Calculated properties

* Ag2YSb2 (Cmcm, No. 63): r2SCAN 400–700 nm absorption cross section per volume of a sphere in water in the small-particle limit 16 μm²/μm³, 700–1350 nm absorption cross section per volume of a sphere in water in the small-particle limit 6.6 μm²/μm³
* Y2Cu4GeSi3 (P-4m2): r2SCAN 400–700 nm absorption cross section per volume of a sphere in water in the small-particle limit 14 μm²/μm³, 700–1350 nm absorption cross section per volume of a sphere in water in the small-particle limit 7.2 μm²/μm³